| Compound | Space group | System | Functional | Remark | Result |
|---|---|---|---|---|---|
| monoclinic Na5SiP3 | P2_1/c | - | r2SCAN | - | electron DOS mass m_de 2.2 m₀; effective conduction band density of states (300 K) 8e+19 per cm³; energy separation to the next conduction band 0.00 eV; hole effective mass m_h* 2.2 m₀; density-of-states mass m_d* for holes 4.7 m₀; effective density of states in the valence band at 300 K 2.6e+20 per cm³ |
| α-SrTa2O6(100) covered by cubic BP(110) | - | - | r2SCAN+rVV10 | - | W_sep 1.19 J/m²; shortest interatomic distance across the interface 1.46 Å; dipole potential step across the interface 1.95 eV |
| Nb2Rh2GaBi | I-42d | - | MACE-MPA-0 (machine-learned potential) | - | volume 19.7 Å3/atom |
| tetragonal SnCuPd2 | P4/mmm | - | r2SCAN | - | occupation n_5p per Sn atom 2.7; E_F-referenced center of mass of the occupied Sn 5p partial DOS -4.47 eV |
| orthorhombic Ti2HfS | Cmcm | - | r2SCAN | - | real part of the dielectric function at 633 nm 2.5; absorptive part ε_2 of the complex permittivity for 633 nm light 20 |
| cubic Mg3NF3(100) covered by rhombohedral PdCoO2(01-12) | - | - | r2SCAN+rVV10 | this method failed a lab check: work of separation | W_sep 1.64 J/m² |
| hexagonal InMgDy | P-62m | - | r2SCAN | metallic, and in good metals electrons carry most of the heat | electronic heat conductivity λ_e at 300 K by the Wiedemann–Franz–Lorenz law 20 W/mK; B/G 1.32; P-wave velocity V_P 4.24 km s⁻¹; speed of sound (transverse waves) 2.60 km s⁻¹; average acoustic velocity 2.87 km s⁻¹; Θ_D 291 K; lower limit of lattice thermal conductivity 0.61 W/mK |
| half-Heusler AlLiGe | - | electrons | HSE06 with spin–orbit coupling | - | Seebeck coefficient α for a doping density of 1e+18/cm³ at 600 K -173 μV/K; Seebeck coefficient α for a doping density of 1e+19/cm³ at 600 K -309 μV/K; Seebeck coefficient α for a doping density of 1e+20/cm³ at 600 K -142 μV/K |
| tetragonal Ag3PtSc4 | P4/mmm | - | HSE06 | without LO-TO splitting | ω_max(Γ) 257 cm-1 |
| NiPdAuZn | F-43m | - | r2SCAN | - | occupation n_3d per Ni atom 9.0; E_F-referenced center of mass of the occupied Ni 3d partial DOS -1.09 eV; occupation n_4d per Pd atom 9.5; E_F-referenced center of mass of the occupied Pd 4d partial DOS -3.00 eV; occupation n_5d per Au atom 9.7; E_F-referenced center of mass of the occupied Au 5d partial DOS -5.01 eV |
| MgBe2Se3 | Cc | at 300 K | r2SCAN | - | lattice thermal conductivity κ_L 19 W/mK; lattice thermal conductivity κ_l in the absence of isotopic disorder 22 W/mK; lattice thermal conductivity κ_L for 100 nm grains 8.8 W/mK; lattice contribution to the thermal diffusivity 11 mm²/s; heat capacity at constant volume (C_v) 1.76 MJ/(m³ K); specific-heat-weighted anharmonic phonon linewidth in percent of frequency 0.60 |
| triclinic C14H10FN3O | P-1 | - | r2SCAN+rVV10 | - | occupation n_2p per N atom 3.4; occupied N 2p band centre relative to the VBM -6.04 eV; occupation n_2p per F atom 5.3; occupied F 2p band centre relative to the VBM -6.35 eV |
| monoclinic NpAcLiO5 | C2/c | - | r2SCAN+U | - | E above hull 0.0 meV atom⁻¹; crystallographic density D_x 7.52 g/cm³ |
| rhombohedral Pt2Ba6S | R-3 | - | r2SCAN | - | absorption cross section per particle volume (C_abs/V) for a small sphere immersed in water, 400 to 700 nm 26 μm²/μm³; absorption cross section per particle volume (C_abs/V) for a small sphere immersed in water, 700 to 1350 nm 15 μm²/μm³ |
| trigonal Hg6S5Se | P3m1 | - | PBEsol | - | bulk elastic modulus 58 GPa |
| hexagonal AlScCO | P6_3mc | self-trapped electron | r2SCAN | no self-trapped carrier was found | polaron self-trapping energy 0.00 eV |